Simulation summary

When the (100) surface of Pt₃Si (space group Pnma) (11.0 Å film) is calculated with HSE06 hybrid DFT, the work function is 4.98 eV.